Calculated properties

NiCuSb₂(101̄0) surface (P3̄m1, No. 164), 10.5-Å-thick slab by DFT-r2SCAN → workfunction 4.6 eV
Sc2CoIn (P4/mmm), (102) surface, ending in Sc over CoIn by DFT-r2SCAN → workfunction 3.8 eV
titanium arsenide(101̄0) surface (P6₃/mmc, No. 194) by DFT-r2SCAN → workfunction 4.4 eV
LaZrTe3 (C2/m), (100) surface, 12.6 Å film by N12 → workfunction 3.5 eV